According to PBEsol+DMFT, SrCo3Ga2 in P6/mmm has a coefficient of the T-linear term in the electronic heat capacity of 71.10 mJ/(mol K²).